r2SCAN + spin-orbit coupling run on Cu2InAlSe2S2 (P1) (remark: The undoped crystal's own electrons and holes change the coefficient by 10 μV/K or more up to 10¹⁸ per cm³ at 900 K, and the second set's often at heavier doping and lower temperature too. Those values hang on the gap, and on giving electrons and holes the same relaxation time. r2SCAN usually makes a gap too narrow. HSE06 gives these bands a gap of 1.71 eV) finished: undoped Seebeck coefficient at 600 K in the density-of-states scattering model = -744 uV/K, undoped Seebeck coefficient at 900 K in the density-of-states scattering model = -478 uV/K
DFT (r2SCAN) run on LiScGe2O6 (P21/c) finished: largest ω_LO among the polar modes = 945 1/cm
DFT (r2SCAN) run on TaNb2Ru (P4/mmm), 99Ru Mössbauer spectrum finished: Ru Mössbauer shift δ (w.r.t. Ru metal) = 0.05 mm/s, Ru quadrupole coupling constant = 0.64 mm/s, electric field gradient V_zz at Ru = 8.23 ×10²¹ V/m², asymmetry parameter η of the Ru EFG tensor = 0.00
r2SCAN+rVV10 with HSE06 band edges run on hexagonal Ho (10-10) on top of cubic FeS2 (100) (remark: this method failed a lab check: a barrier's change between two metals on one substrate; 4f levels left out) finished: Schottky barrier height for electrons = 0.534 eV, Schottky barrier height for holes = 1.70 eV
r2SCAN + spin-orbit coupling run on In2AsP (I-42d), mobile holes (h⁺) (remark: The undoped crystal's own electrons and holes change the coefficient by 10 μV/K or more up to 10¹⁸ per cm³ at 600 K and up to 10¹⁹ at 900 K, and the second set's often at heavier doping and lower temperature too. Those values hang on the gap, and on giving electrons and holes the same relaxation time. r2SCAN usually makes a gap too narrow. HSE06 gives these bands a gap of 0.88 eV) finished: thermopower S with 1e+18 carriers/cm³ at 900 K = 106 uV/K, thermopower S with 1e+19 carriers/cm³ at 900 K = 448 uV/K, thermopower S with 1e+20 carriers/cm³ at 900 K = 273 uV/K, thermopower S with 1e+21 carriers/cm³ at 900 K = 118 uV/K
r2SCAN+rVV10 with HSE06 band edges run on Fm-3m Al(100) on Fm-3m NaH(100) (remark: this method failed a lab check: a barrier's change between two metals on one substrate) finished: Schottky barrier height for electrons = 2.68 eV, Schottky barrier height for holes = 2.22 eV
r2SCAN+U run on CrTa2O5N (C2/m) finished: b-axis hole mass m_h,b = 7.1 m_0, valence-band hole effective mass at an angle of 21° to a = 7.9 m_0, hole effective mass at 15° from [101] = 9.2 m_0
rev-vdW-DF2 run on PdHBr6 (C2/m) finished: formation energy per atom = -0.33 eV atom⁻¹
HSE06 + spin-orbit coupling run on K2AgNbS4 (Fddd), electrons finished: (PF/τ)_max (300 K) = 14 ×10¹⁰ W/(m K² s), (PF/τ)_max (600 K) = 17 ×10¹⁰ W/(m K² s), (PF/τ)_max (900 K) = 17 ×10¹⁰ W/(m K² s)
DFT (r2SCAN) run on Sc2Pt3Al (R-3m) finished: scandium 3d density of states at the Fermi energy per eV per scandium atom = 0.62, platinum 5d density of states at the Fermi energy per eV per platinum atom = 0.17, aluminum 3p density of states at the Fermi energy per eV per aluminum atom = 0.50
r2SCAN+rVV10 run on C12H14N2OS (P-1) finished: B/G = 2.34, longitudinal elastic wave velocity (v_l) = 3.70 km/s, shear wave velocity = 1.93 km/s, average sound speed v_avg = 2.16 km/s, Debye temperature = 307 K, minimum phonon thermal conductivity = 0.96 W/(m K)
DFT (r2SCAN) run on La3Co2Si4 (C2/m) finished: 3p-projected electron count per Si site in the occupied bands = 2.8, DOS-weighted average of E − E_F over occupied Si 3p states = -2.78 eV
r2SCAN+rVV10 run on calcium phosphide (C2/m), at 300 kelvin finished: frequency below which phonons contribute 50% of κ_L = 51 1/cm, frequency below which phonons contribute 90% of κ_L = 158 1/cm
DFT (r2SCAN) run on Ta4Ga2CN (P-3m1) finished: cell volume per atom = 13.9 A^3/atom
r2SCAN+rVV10 run on cubic ZnAl2O4 (110) deposited on trigonal Si3N4 (10-10) finished: W_sep = 3.54 J/m^2, minimum atom–atom distance between film and substrate = 1.58 Å, interface dipole potential = -0.808 eV
DFT (r2SCAN) run on copper(I) phosphate (P-43m) finished: first-neighbor distance r(P–O) = 1.55 Å, first-neighbor distance r(Cu–O) = 2.10 Å
DFT (r2SCAN) run on Sr2Pb(110) surface (Pnma), 9.1-Å-thick slab (remark: doubtful: it includes the strain energy of another functional's geometry) finished: surface formation energy = 0.62 J/m^2
DFT (PBEsol) run on SrNiSnN (P4/nmm) finished: intrinsic resistivity at 300 K = 40.1 micro-ohm cm
DFT (r2SCAN) run on Y3Cu4Zn2 (C2/m) finished: 4d-projected electron count per Y site in the occupied bands = 2.3, DOS-weighted average of E − E_F over occupied Y 4d states = -2.18 eV, 3d-projected electron count per Cu site in the occupied bands = 9.7, DOS-weighted average of E − E_F over occupied Cu 3d states = -3.21 eV, 3d-projected electron count per Zn site in the occupied bands = 9.9, DOS-weighted average of E − E_F over occupied Zn 3d states = -7.40 eV
r2SCAN+rVV10 shifted to the HSE06 gap run on C10H9Mo2N3O8 (P-1) finished: refractive index for 589 nm light polarised at an angle of 20° to the a-axis = 1.81, refractive index for 589 nm light polarised at an angle of 48° to the b-axis = 2.01, RI at 589 nm (40° from the c axis) = 2.20
r2SCAN+rVV10 run on tetragonal YSi2 (101) deposited on orthorhombic TiSi (110) finished: W_sep = 2.34 J/m^2, minimum atom–atom distance between film and substrate = 2.37 Å, work function of YSi2 minus that of TiSi = -0.723 eV
DFT (r2SCAN) run on LaYS2 (P4/mmm) finished: lanthanum 5d density of states at the Fermi energy per eV per lanthanum atom = 0.71, lanthanum 4f density of states at the Fermi energy per eV per lanthanum atom = 0.21, yttrium 4d density of states at the Fermi energy per eV per yttrium atom = 0.94, sulfur 3p density of states at the Fermi energy per eV per sulfur atom = 0.071
r2SCAN+rVV10 with HSE06 band edges run on CsTmS2 (R-3m), Tm_Cs defect (remark: further charges may be stable; 4f levels left out) finished: ε(1+/2+) − E_v = 2.22 eV, E_c − ε(1+/2+) = 0.78 eV
DFT (r2SCAN) run on Sr2Ti2As2OF2 (I4/mmm) finished: average linear CTE at 100 K = 6.3 ppm/K, average linear CTE at 200 K = 9.7 ppm/K, average linear CTE at 300 K = 10.8 ppm/K, average linear CTE at 400 K = 11.3 ppm/K, average linear CTE at 500 K = 11.5 ppm/K, average linear CTE at 700 K = 11.7 ppm/K